DFT results

SrPdGa3 in Cmcm, orthorhombic | r2SCAN meta-GGA | plasma energy (a): 4.1 eV | plasma energy (b): 3.6 eV | plasma energy (c): 4.5 eV
LaIr2 in Fd-3m | PBEsol+SOC | plasma energy: 2.3 eV | root mean square Fermi speed: 0.24 ×10⁶ m/s | states of both spins at Fermi level: 0.61 per eV per atom | electron phonon coupling lambda: 0.47 | transport electron phonon coupling: 0.51 | phonon energy below which half of the transport coupling lies: 10 meV
MgPdBi in F-43m, cubic | r2SCAN meta-GGA | plasma energy: 6.0 eV | root mean square Fermi speed: 0.91 ×10⁶ m/s | states of both spins at Fermi level: 0.37 per eV per atom | electron phonon coupling lambda: 0.35 | transport electron phonon coupling: 0.34 | phonon energy below which half of the transport coupling lies: 11 meV
Sc6Ru5Si in Cmmm, orthorhombic | r2SCAN meta-GGA | plasma energy (a): 4.3 eV | plasma energy (b): 4.0 eV | plasma energy (c): 5.1 eV
MoNiP2 in P63/mmc, hexagonal | r2SCAN meta-GGA | plasma energy (a): 3.3 eV | plasma energy (c): 3.5 eV
τ-Ti3Ni20B6 | r2SCAN meta-GGA | plasma energy: 2.6 eV | root mean square Fermi speed: 0.18 ×10⁶ m/s | states of both spins at Fermi level: 0.80 per eV per atom | electron phonon coupling lambda: 0.30 | transport electron phonon coupling: 0.31 | phonon energy below which half of the transport coupling lies: 25 meV
ErRh2Si2 in I4/mmm, tetragonal | r2SCAN meta-GGA | plasma energy (a): 3.8 eV | plasma energy (c): 5.4 eV
LaY5In6 in Immm, orthorhombic | r2SCAN meta-GGA | plasma energy: 3.3 eV | root mean square Fermi speed: 0.50 ×10⁶ m/s | coupling weighted logarithmic mean phonon energy: 8.7 meV | coupling weighted root mean square phonon energy: 11 meV | lambda times mean square phonon energy: 37 meV² | phonon energy below which half of lambda lies: 9.1 meV
TbNiGe2 in Cmcm, orthorhombic | r2SCAN meta-GGA | plasma energy: 4.6 eV | root mean square Fermi speed: 0.60 ×10⁶ m/s | states of both spins at Fermi level: 0.40 per eV per atom | electron phonon coupling lambda: 0.46 | transport electron phonon coupling: 0.48 | phonon energy below which half of the transport coupling lies: 13 meV
Co3Pd in P63/mmc | GGA-PBEsol | plasma energy (carriers by spin, majority): 4.9 eV | states at Fermi level (carriers by spin, majority): 0.14 per eV per atom | electron phonon coupling lambda (carriers by spin, majority): 0.069 | transport electron phonon coupling (carriers by spin, majority): 0.067 | plasma energy (carriers by spin, minority): 2.6 eV | states at Fermi level (carriers by spin, minority): 0.49 per eV per atom
SrRu2P2 in I4/mmm | r2SCAN meta-GGA | plasma energy: 3.8 eV | root mean square Fermi speed: 0.57 ×10⁶ m/s | coupling weighted logarithmic mean phonon energy: 18 meV | coupling weighted root mean square phonon energy: 26 meV | lambda times mean square phonon energy: 190 meV² | phonon energy below which half of lambda lies: 14 meV
LaMg5Ag2 in Immm, orthorhombic | r2SCAN meta-GGA | plasma energy: 5.1 eV | root mean square Fermi speed: 0.64 ×10⁶ m/s | states of both spins at Fermi level: 0.57 per eV per atom | electron phonon coupling lambda: 0.38 | transport electron phonon coupling: 0.39 | phonon energy below which half of the transport coupling lies: 10 meV
YPt2Sn in P63/mmc, hexagonal | r2SCAN meta-GGA | plasma energy: 4.8 eV | root mean square Fermi speed: 0.65 ×10⁶ m/s | states of both spins at Fermi level: 0.43 per eV per atom | electron phonon coupling lambda: 0.32 | transport electron phonon coupling: 0.34 | phonon energy below which half of the transport coupling lies: 11 meV
FePt2Cu in P4/mmm | GGA-PBEsol | plasma energy (carriers by spin, each): 1.9 eV | states at Fermi level (carriers by spin, each): 0.22 per eV per atom | electron phonon coupling lambda (carriers by spin, each): 0.11 | transport electron phonon coupling (carriers by spin, each): 0.14
Sr5Zn3 in P4/mmm, tetragonal | r2SCAN meta-GGA | plasma energy (a): 3.9 eV | plasma energy (c): 3.6 eV
Ir2ZnAl in P4/mmm | PBEsol+SOC | plasma energy: 6.2 eV | root mean square Fermi speed: 0.87 ×10⁶ m/s | states of both spins at Fermi level: 0.26 per eV per atom | electron phonon coupling lambda: 0.15 | transport electron phonon coupling: 0.15 | phonon energy below which half of the transport coupling lies: 14 meV
PrNiGa2 in Cmmm | r2SCAN meta-GGA | plasma energy: 4.4 eV | root mean square Fermi speed: 0.49 ×10⁶ m/s | states of both spins at Fermi level: 0.59 per eV per atom | electron phonon coupling lambda: 0.64 | transport electron phonon coupling: 0.70 | phonon energy below which half of the transport coupling lies: 12 meV
Y2Cu2Te in P-6m2, hexagonal | PBEsol+SOC | plasma energy (a): 3.7 eV | plasma energy (c): 2.2 eV
SrRh2P2 in I4/mmm, tetragonal | r2SCAN meta-GGA | plasma energy (a): 4.5 eV | plasma energy (c): 4.0 eV
CuAgAu2 in P4/mmm | PBEsol+SOC | plasma energy (a): 7.8 eV | plasma energy (c): 7.5 eV
Ho2Au2In in P4/mbm | r2SCAN meta-GGA | plasma energy: 4.1 eV | root mean square Fermi speed: 0.48 ×10⁶ m/s | coupling weighted logarithmic mean phonon energy: 7.1 meV | coupling weighted root mean square phonon energy: 9.4 meV | lambda times mean square phonon energy: 47 meV² | phonon energy below which half of lambda lies: 7.9 meV
oP10-CrB4 | r2SCAN meta-GGA | plasma energy (a): 2.8 eV | plasma energy (b): 2.2 eV | plasma energy (c): 1.2 eV
Y3PdPt2In3 in P-62m, hexagonal | r2SCAN meta-GGA | plasma energy (a): 3.1 eV | plasma energy (c): 5.4 eV
L12 Mn3Sb in Pm-3m | GGA-PBEsol | plasma energy (carriers by spin, majority): 2.9 eV | states at Fermi level (carriers by spin, majority): 0.44 per eV per atom | electron phonon coupling lambda (carriers by spin, majority): 0.44 | transport electron phonon coupling (carriers by spin, majority): 0.44 | plasma energy (carriers by spin, minority): 2.6 eV | states at Fermi level (carriers by spin, minority): 0.44 per eV per atom